Crystal & Space group & Method & Remark & Result \\
\hline
CdHgSe4Zn2 & P3m1 & PET-OMAD-S+D3(BJ) (machine-learned potential) & - & unit cell volume 196.0 Å³; number of formula units Z 1 \\
AlGaO4Zn & R3m & PET-MAD-S 1.6 (machine-learned potential) & - & cell volume V (hexagonal axes) 216.0 Å³; number of atoms in the cell 21 \\
rock-salt SrO & Fm-3m & GGA-PBE & - & cell volume V (8 atoms) 141.3 Å³ \\
Ir2MgSc4 & R-3m & GGA-PBEsol & - & conventional cell volume (hexagonal axes) 404.3 Å³; number of formula units Z 3 \\
MoO6Sn3 & P2_1/c & r2SCAN+rVV10 & - & volume of the unit cell (40 atoms) 587.2 Å³ \\
Mn8O33Sb16 & P1 & r2SCAN+U & - & unit cell volume 910.9 Å³; number of formula units Z 1 \\
NaNbO3 & R3m & r2SCAN+rVV10 & - & unit-cell volume (hexagonal axes, Z = 3) 185.0 Å³ \\
Cs2F5Pr & Pnma & r2SCAN+rVV10 & - & unit cell volume 669.1 Å³; number of atoms in the cell 32; volume per atom 20.91 Å³ \\
ordered AlAs0.25Sb0.75 & Amm2 & revTPSS & - & volume of the unit cell (16 atoms) 444.7 Å³ \\
Ag2Br6Te & R-3 & MACE-MPA-0+D3(BJ) (machine-learned potential) & - & cell volume (hexagonal axes) 775.5 Å³; number of formula units Z 3; volume per atom 28.72 Å³ \\
GeNa3NiSr & P4/nmm & GGA-PBEsol & - & cell volume V 350.4 Å³; number of atoms in the cell 12 \\
GeHfO4 & P-42_1m & SevenNet-0 (machine-learned potential) & - & volume of the unit cell (Z = 2) 134.8 Å³ \\
ordered In0.75Al0.25As0.75P0.25 & P4/mmm & GGA-PBEsol & - & unit cell volume (8 atoms) 168.2 Å³ \\
FeO4SiSr & Cc & r2SCAN+U & - & volume of the unit cell (28 atoms) 396.8 Å³ \\
Ba2Br6Zn & R-3 & r²SCAN & - & unit cell volume (hexagonal axes, 27 atoms) 845.6 Å³ \\
PbSe2Zn & I4/mcm & r²SCAN & - & conventional cell volume 378.4 Å³; number of atoms in the cell 16; volume per atom 23.65 Å³ \\
WFeP & Pnma & r²SCAN & - & conventional cell volume 142.6 Å³; number of atoms in the cell 12 \\
AsBaLi2MgO8P & P3 & GGA-PBEsol & - & unit cell volume (14 atoms) 162.2 Å³ \\
LaVSe3 & Cmcm & GGA-PBE & - & unit cell volume 463.0 Å³; number of formula units Z 4 \\
AgBaSiSr & Pmmn & GGA-PBE & - & unit cell volume (8 atoms) 263.4 Å³ \\
B2CoNi & Amm2 & MACE-MPA-0 (machine-learned potential) & - & cell volume V (8 atoms) 63.06 Å³ \\
YbIn2Se4 & Cccm & r2SCAN+rVV10 & - & cell volume V (28 atoms) 747.6 Å³; volume per atom 26.70 Å³ \\
Cd4HgSSe4 & R3m & r²SCAN & - & unit cell volume (hexagonal axes) 847.9 Å³; number of formula units Z 3 \\
Hg2Se5Sn4Te & P3m1 & OFR2 & - & cell volume 310.8 Å³; number of formula units Z 1 \\
Zr3Rh5 & Cmmm & r²SCAN & - & conventional cell volume 262.9 Å³; number of atoms in the cell 16 \\
CoMnN2Sr & Pc & r²SCAN & - & unit cell volume (10 atoms) 131.3 Å³ \\
GdSbSc & P4/nmm & r²SCAN & - & unit cell volume 157.5 Å³; number of atoms in the cell 6 \\
PdSe2 & P21/c & optB88-vdW & - & volume of the unit cell 134.4 Å³; number of atoms in the cell 6; volume per atom 22.40 Å³ \\
SSe5TiZr2 & Cm & HSE06+D3(BJ) & - & volume of the unit cell 401.6 Å³; number of formula units Z 2; volume per atom 22.31 Å³ \\
ordered Ba0.5Sr0.5TiO3 & Fm-3m & GGA-PBE & - & conventional cell volume (40 atoms) 506.2 Å³ \\
AsLaSe4Sr4 & P4_2/m & r2SCAN+rVV10 & - & unit-cell volume (40 atoms) 1209 Å³; volume per atom 30.23 Å³ \\
MgSnO2 & P21/m & SevenNet-l3i5 (machine-learned potential) & doubtful: it relaxed to a cell whose proportions differ from the given one's by over 8% & cell volume V (Z = 2) 147.8 Å³; volume per atom 18.47 Å³ \\